Crystal; Symmetry; Functional; Result
Rb2AuBr; R-3m; SevenNet-l3i5 (machine-learned potential); "unit cell volume (hexagonal axes) 534.8 Å³; number of atoms in the cell 12; volume per atom 44.57 Å³"
RhAs; P63/mmc; DFT-LDA; "cell volume (Z = 2) 62.58 Å³; volume per atom 15.65 Å³"